{"compound": "RbTlMgCl6", "space_group": "P312", "method": "r2SCAN+rVV10", "E(VB) − E(VB−1) [eV]": 0.00}
{"compound": "Cu2CdSiTeS3", "space_group": "Cm", "method": "r2SCAN meta-GGA", "E(VB) − E(VB−1) [eV]": 0.01}
{"compound": "Ca3ZnAl4O10", "space_group": "Pca2_1", "method": "r2SCAN meta-GGA", "E(VB) − E(VB−1) [eV]": 0.00}
{"compound": "Li2PbTeO6", "space_group": "R3", "method": "r2SCAN meta-GGA", "E(VB) − E(VB−1) [eV]": 0.02}
{"compound": "SrCuScSe3", "space_group": "Cmcm", "method": "r2SCAN meta-GGA", "E(VB) − E(VB−1) [eV]": 0.04}
{"compound": "DyHIBr", "space_group": "R3m", "method": "r2SCAN+rVV10", "E(VB) − E(VB−1) [eV]": 0.05}
{"compound": "BaZrO3", "space_group": "I4/mcm", "method": "r2SCAN meta-GGA", "E(VB) − E(VB−1) [eV]": 0.00}
{"compound": "Bi2CuInSe5", "space_group": "Cmc2_1", "method": "r2SCAN+rVV10", "E(VB) − E(VB−1) [eV]": 0.14}
{"compound": "C24H18Cl2N2PdS2", "space_group": "P-1", "method": "r2SCAN+rVV10", "E(VB) − E(VB−1) [eV]": 0.22}
{"compound": "AgCuAl2S4", "space_group": "I-42m", "method": "r2SCAN meta-GGA", "E(VB) − E(VB−1) [eV]": 0.00}
{"compound": "C12H16Cl2N2Si", "space_group": "P-1", "method": "r2SCAN+rVV10", "E(VB) − E(VB−1) [eV]": 0.01}
{"compound": "HoMoO4F", "space_group": "P2_1/c", "method": "r2SCAN meta-GGA", "E(VB) − E(VB−1) [eV]": 0.02}
{"compound": "La2MgHfO6", "space_group": "R-3", "method": "r2SCAN meta-GGA", "E(VB) − E(VB−1) [eV]": 0.18}
{"compound": "PbEr2Se4", "space_group": "Pnma", "method": "r2SCAN+rVV10", "E(VB) − E(VB−1) [eV]": 0.06}
{"compound": "LiBe2AsH2", "space_group": "P21/m", "method": "r2SCAN meta-GGA", "E(VB) − E(VB−1) [eV]": 0.11}
{"compound": "Y5AgSe8", "space_group": "F-43m", "method": "r2SCAN+rVV10", "E(VB) − E(VB−1) [eV]": 0.00}
{"compound": "Y2SnF8", "space_group": "C2/m", "method": "r2SCAN meta-GGA", "E(VB) − E(VB−1) [eV]": 2.56}
{"compound": "Ra2OCl2", "space_group": "Ibam", "method": "r2SCAN+rVV10", "E(VB) − E(VB−1) [eV]": 0.00}
{"compound": "Cs2ZnTiS4", "space_group": "Fddd", "method": "r2SCAN+rVV10", "E(VB) − E(VB−1) [eV]": 0.00}
{"compound": "La6CrO12", "space_group": "R-3", "method": "r2SCAN meta-GGA", "E(VB) − E(VB−1) [eV]": 0.01}
{"compound": "Li3FeCuH6", "space_group": "R-3m", "method": "r2SCAN meta-GGA", "E(VB) − E(VB−1) [eV]": 0.00}
{"compound": "C12H17ClO3", "space_group": "P-1", "method": "r2SCAN+rVV10", "E(VB) − E(VB−1) [eV]": 0.00}
{"compound": "Ra2MgB6O12", "space_group": "R-3", "method": "r2SCAN meta-GGA", "E(VB) − E(VB−1) [eV]": 0.07}
{"compound": "Rb2SrPb2S4", "space_group": "C2/m", "method": "r2SCAN+rVV10", "E(VB) − E(VB−1) [eV]": 0.63}
{"compound": "C4H8N2OS", "space_group": "P2_1/c", "method": "r2SCAN+rVV10", "E(VB) − E(VB−1) [eV]": 0.00}
{"compound": "C11H11Cl2N3O3", "space_group": "P-1", "method": "r2SCAN+rVV10", "E(VB) − E(VB−1) [eV]": 0.04}
{"compound": "Na2Y(CO3)2(OH)", "space_group": "C2/c", "method": "r2SCAN+rVV10", "E(VB) − E(VB−1) [eV]": 0.00}
{"compound": "(NH4)2PtCl6", "space_group": "Fm-3m", "method": "r2SCAN+rVV10", "E(VB) − E(VB−1) [eV]": 0.00}
{"compound": "K2NaGaSb2", "space_group": "Ibam", "method": "r2SCAN+rVV10", "E(VB) − E(VB−1) [eV]": 0.08}
{"compound": "Tl3AsO4", "space_group": "P63", "method": "r2SCAN meta-GGA", "E(VB) − E(VB−1) [eV]": 0.02}
{"compound": "Na3Tm2BiSe6", "space_group": "C2/m", "method": "r2SCAN+rVV10", "E(VB) − E(VB−1) [eV]": 0.11}
{"compound": "C7H19Cl2N3OPtS", "space_group": "Cc", "method": "r2SCAN+rVV10", "E(VB) − E(VB−1) [eV]": 0.00}